Computed values

lithium in aluminum at 700 K by r2SCAN meta-GGA → Gibbs energy of GB segregation -0.209 eV, GB segregation energy at the energetically preferred site -0.215 eV, excess volume per solute atom 0.277 Å³